Calculated properties

CaZn2Cu3 intermetallic [#65] by PET-MAD-S 1.6 (machine-learned potential) -> unit cell volume (12 atoms) 186.6 Å³
MgHg3Se4 (magnesium mercury selenide) [#121] by GGA-PBEsol -> volume of the unit cell (16 atoms) 450.2 Å³